Simulation summary

Compound, Symmetry, Case, Functional, Result
TiS2, P-3m1, "two-dimensional crystal, 5 layers", PBE+D3(BJ), energy of cleavage 0.57 J/m2
Gd2Pd4PtHg, P4/mmm, -, DFT (r2SCAN), atomic volume 18.2 Å³/atom
BaAl2O4, P6322, -, DFT (r2SCAN), total magnetic moment per atom 0.00 μ_B/atom
Ar2Hg, P-3m1, -, r2SCAN+rVV10, crystal density 4.69 g/cc; energy above the lowest-energy combination of other phases 97 meV/atom; cohesive energy Ec 0.22 eV atom⁻¹